Calculated properties

3C-SiC with an a-Ba0.9Al0.1O1.05 overlayer | r²SCAN with hybrid band edges (remark: a learned potential made the glass; this method failed its lab check) | electron tunneling barrier 1.633 eV | hole tunneling barrier 0.257 eV
PbErInCl6 (P-31c) | r²SCAN+rVV10 | 6s orbital population per Pb atom (occupied states) 2.0 | centroid of the occupied Pb 6s PDOS (E_VBM = 0) -6.55 eV | 6p orbital population per Pb atom (occupied states) 1.2 | 5d orbital population per Er atom (occupied states) 1.7 | 5s orbital population per In atom (occupied states) 2.0 | centroid of the occupied In 5s PDOS (E_VBM = 0) -1.71 eV
FePt2Cu (P4/mmm) | r2SCAN | enthalpy of formation -0.3 eV/atom
Heusler Ni2MnGe (Fm-3m), (110) surface, ending in Ni2MnGe over Ni2MnGe | r2SCAN | surface energy γ 1.4 J/m2